r2SCAN with HSE06 band edges gives a Ti vacancy defect (Vac<sub>Ti</sub>) in TiSnO<sub>4</sub> in Cm, #8 (site 2a: 0 0 0) a number of unpaired electrons in the -4 charge state of 0.00.
r2SCAN with HSE06 band edges gives Si on P's site in hexagonal Li3P in P63/mmc (in the growth that favours it most) a defect formation energy E^f for a mid-gap Fermi level of 0.93 eV.
DFT (r2SCAN) predicts that Li<sub>4</sub>MgPt<sub>2</sub>Zn in P-4m2, #115 has a platinum 5d occupation number per atom of 9.5, a centroid of the occupied Pt 5d PDOS (E<sub>F</sub> = 0) of -3.00 eV, a zinc 3d occupation number per atom of 10 and a centroid of the occupied Zn 3d PDOS (E<sub>F</sub> = 0) of -7.20 eV.
DFT (r2SCAN) gives Hf<sub>3</sub>Cu<sub>4</sub>Si<sub>4</sub> in Immm, #71 a reflectance at 450 nm of 45 %, a reflectance at 550 nm of 49 %, a reflectance at 633 nm of 50 % and a reflectance at 650 nm of 50 %.
AM05 gives Ti<sub>4</sub>FeNi in P4/mmm, #123 a density of electronic states g(E) within roughly 0.2 eV on either side of the Fermi level of 0.905 states/eV per atom.
DFT (r2SCAN) gives V5WMn6 in Cmmm a Bader volume averaged over V sites of 11.5 Å^3, a Bader volume averaged over W sites of 18.2 Å^3 and a Bader volume averaged over Mn sites of 14.3 Å^3.
r2SCAN with HSE06 band edges gives crystalline NbTiN<sub>2</sub>/amorphous ZrO<sub>2</sub>, with 2 O/nm² at the interface (remark: a learned potential made the glass; doubtful) a p-type SBH of 3.79 eV.
DFT (r2SCAN) gives Na<sub>2</sub>PbTeO<sub>6</sub> in Pnn2, #34 a V<sub>zz</sub> at the Pb nucleus of -17.7 ×10²¹ V/m², a η of the EFG at Pb of 0.23, a V<sub>zz</sub> at the Te nucleus of -6.58 ×10²¹ V/m² and a η of the EFG at Te of 0.01.
r2SCAN with HSE06 band edges predicts that a LaB<sub>6</sub> contact on diamond (111) (remark: this method failed its lab check) has an n-type SBH of 4.46 eV and a p-type SBH of 0.83 eV.
r2SCAN+rVV10 gives Sn3S4 in C2/m an in-plane electron mass of 0.37 mₑ, an electron effective mass m<sub>n</sub>* (density of states) of 0.38 mₑ, a N<sub>c</sub> at room temperature of 5.9e+18 cm^-3, an energy separation between the two lowest conduction bands of 1.81 eV, a m<sub>h</sub> of 0.35 mₑ and an intralayer hole effective mass of 0.75 mₑ.
DFT (r2SCAN) gives the (0001) Co<sub>5</sub>Al<sub>6</sub> surface in P-3m1, #164 (remark: on (0001), next to Al and Co) a r2SCAN E<sub>act</sub> for surface dissociation of N<sub>2</sub> (gas-phase initial state) of 0.35 eV, an activation barrier E<sub>a</sub> for N<sub>2</sub>(ads) dissociation calculated with the r2SCAN functional of 1.25 eV, a N<sub>2</sub> dissociation TS energy (r2SCAN) of 0.30 eV and a r2SCAN final-state (FS) energy of N<sub>2</sub> split into neighbouring adsorbates of -0.95 eV.
BEEF-vdW gives the (10-11) Ba<sub>4</sub>Zn<sub>2</sub>In surface in R-3m, #166 (film thickness 14.6 Å) a density of electronic states g(E) within roughly 0.2 eV on either side of the Fermi level of 1.018 states/eV per atom.
DFT (r2SCAN) predicts that NaOsO2F2 in P21/c has a distance to the convex hull of 0.0 meV/atom, a cohesive energy of the solid of 4.74 eV per atom, a density of 6.26 g/cm^3 and an energy of formation including the spin-orbit interaction of -1.969 eV per atom.
DFT (r2SCAN) gives the (11-3) K<sub>2</sub>Cd<sub>2</sub>O<sub>3</sub> surface in P2<sub>1</sub>/c, #14 a surface energy σ of 0.55 J/m².
RPBE predicts that the (041) Mn<sub>2</sub>Pd<sub>5</sub>In surface in Pbam, #55 has an oxygen adsorption energy calculated with the RPBE functional of 0.71 eV, a ΔE_CO* (RPBE) of -1.37 eV and an E<sub>ads</sub>(O) − E<sub>ads</sub>(CO) (RPBE) of 2.08 eV.
DFT (r2SCAN) predicts that the (10-10) Au<sub>2</sub>InAlO<sub>4</sub> surface in P-3m1, #164 has a valence band maximum below the vacuum level of 5.01 eV.
r2SCAN+rVV10 gives CsLiPbF₆ in No. 149 an effective mass of electrons of 1.10 mₑ.
DFT (r2SCAN) gives U2Mo3Si4 in P21/c a ΔH<sub>f</sub> of -0.48 eV per atom.
PET-OMAD-S+D3(BJ) (machine-learned potential) predicts that Zn-site Pt (PtZn) in stannite-type CZGS (on 1 of 4 sublattice sites) has a substitution energy E<sub>sub</sub> of 2.13 eV.
r2SCAN with HSE06 band edges predicts that TaN on AlAs(001) (remark: this method failed a lab check: a barrier's change between two contacts on one III–V crystal; this method failed a lab check: a barrier's change between two nitrides or other such compounds on Si or Ge) has an n-type SBH of 1.00 eV and a p-type SBH of 0.99 eV.
r2SCAN+U predicts that Li<sub>8</sub>CoO<sub>6</sub> in P6<sub>3</sub>cm, #185 has a ΔH<sub>f</sub> of -1.87 eV per atom.
DFT (r2SCAN) predicts that SrNiZn<sub>2</sub>Ga in Imm2, #44 has a Sr 4d partial density of states at the Fermi level per eV per Sr atom of 0.42, a Ni 3d partial density of states at the Fermi level per eV per Ni atom of 0.63, a Zn 3d partial density of states at the Fermi level per eV per Zn atom of 0.010, a Ga 4s partial density of states at the Fermi level per eV per Ga atom of 0.052 and a Ga 4p partial density of states at the Fermi level per eV per Ga atom of 0.55.
r2SCAN+rVV10 gives KTlSe in Pnma a calculated band gap E<sub>g</sub> of 1.66 eV.
hybrid DFT (HSE06) gives NiSbAs in Cc, #9 a calculated minimum vertical gap between the valence and conduction bands of 1.11 eV and a calculated E<sub>g</sub> (with SOC) of 0.78 eV.
DFT (r2SCAN) predicts that ScIn<sub>3</sub>O<sub>6</sub> in P2/c, #13 has a total magnetic moment per atom of 0.00 Bohr magnetons per atom.
r2SCAN+SOC gives Sc<sub>2</sub>Fe<sub>3</sub>Si in Amm2, #38 a spin contribution to the magnetization of 0.69 T.
DFT (r2SCAN) gives Ca<sub>3</sub>CrN<sub>4</sub> in Pbca, #61 a VB1–VB2 splitting of 0.00 eV.
DFT (r2SCAN) gives Bi<sub>2</sub>Zr<sub>2</sub>O<sub>7</sub> in Fd-3m, #227 a bismuth 6s occupation number per atom of 1.9, a centre of gravity of the occupied Bi 6s states with respect to the top of the valence band of -8.10 eV, a bismuth 6p occupation number per atom of 1.2, a centre of gravity of the occupied Bi 6p states with respect to the top of the valence band of -3.52 eV, a zirconium 4d occupation number per atom of 1.7 and a centre of gravity of the occupied Zr 4d states with respect to the top of the valence band of -2.92 eV.
DFT-PBEsol predicts that Sr<sub>3</sub>Ca<sub>3</sub>Zn<sub>2</sub> in Pmma, #51 has a density of electronic states g(E) within roughly 0.4 eV on either side of the Fermi level of 0.987 states/eV per atom.
DFT (r2SCAN) predicts that LaBiO<sub>3</sub> in R-3, #148 (temperature: 300 K) has a frequency below which phonons contribute 50% of κ<sub>L</sub> in 100 nm grains of 48 cm⁻¹ and a frequency below which phonons contribute 90% of κ<sub>L</sub> in 100 nm grains of 289 cm⁻¹.
DFT (r2SCAN) predicts that Ag3SiS4 in Pmn21 has a wavelength of the dip in reflectivity of 730 nm and a reflectance at the dip minimum of 7 %.
DFT (r2SCAN) predicts that Mg<sub>2</sub>Ir<sub>6</sub>B in Fm-3m, #225 has a ratio of absorption cross-section to particle volume for a small sphere suspended in water at wavelengths of 400 to 700 nm of 16 μm²/μm³ and a ratio of absorption cross-section to particle volume for a small sphere suspended in water at wavelengths of 700 to 1350 nm of 4.2 μm²/μm³.